Simulation summary

Crystal	Symmetry	Functional	Result
W3Al	Cmcm	r2SCAN	unit cell volume (Z = 4) 248.8 Å³; volume per atom 15.55 Å³
BaAg2SiS2Te2	C2, #5	PBEsol	unit cell volume (16 atoms) 416.2 Å³
YRu2P2	I4/mmm, #139	optB88-vdW	unit cell volume (Z = 2) 159.6 Å³; volume per atom 15.96 Å³
CsBiTe2	R-3m, #166	LDA	unit cell volume (hexagonal axes) 462.8 Å³; number of atoms in the cell 12
SbAs3Se6	P21/m	PET-OMat-S+D3(BJ) (machine-learned potential)	unit cell volume 491.2 Å³; number of formula units Z 2
MoRh2	Cmcm, #63	SevenNet-l3i5 (machine-learned potential)	unit cell volume (Z = 4) 178.1 Å³
NbCrTi4Si2C8	Pm, #6	HSE06	unit cell volume (16 atoms) 195.5 Å³
Ca2Cu2Ga	C2/c	r2SCAN+D3(BJ)	unit cell volume 398.4 Å³; number of formula units Z 4; volume per atom 19.92 Å³
Mn3FeRh12	P4/mmm, #123	r2SCAN	unit cell volume (16 atoms) 218.4 Å³; volume per atom 13.65 Å³
LiAg2SbS3	Cc, #9	r2SCAN+rVV10	unit cell volume (28 atoms) 597.2 Å³; volume per atom 21.33 Å³
Co2Al2Ge	P-3m1, #164	r2SCAN	unit cell volume 65.99 Å³; number of atoms in the cell 5; volume per atom 13.20 Å³
Ge7Si	Amm2, #38	PBEsol	unit cell volume 361.2 Å³; number of formula units Z 2
CaZrGe2O7	C2, #5	PBEsol	unit cell volume 296.2 Å³; number of atoms in the cell 22
Li2ZnSiTe4	I-4	SCAN0	unit cell volume (16 atoms) 461.6 Å³
Ba2TiSnO6	P4/mmm, #123	PBE	unit cell volume 138.9 Å³; number of atoms in the cell 10
C30H16CuN6O2	P-1, #2	r2SCAN+rVV10	unit cell volume (Z = 1) 552.8 Å³